r2SCAN+rVV10 run on C₁₃H₁₇NO₃ (space group #2) finished: conventional cell volume (Z = 2) = 568.5 Å³